Computed values

## MoS$_2$, 2D sheet, +0.75% uniaxial strain along a shortest lattice vector
PET-OMat-S (machine-learned potential) results
lowest zone-center optical phonon frequency (negative if imaginary): 272.8 cm^-1

## shandite (Ni$_3$Pb$_2$S$_2$)
GGA-PBEsol results
lowest zone-center optical phonon frequency (negative if imaginary): 57.34 cm^-1